DFT results

Calculations on the hexagonal LaPdCd(10-10) surface (P-62m) (film 6.6 angstroms in thickness) with vdW-DF-cx yield a work function of 2.37 eV.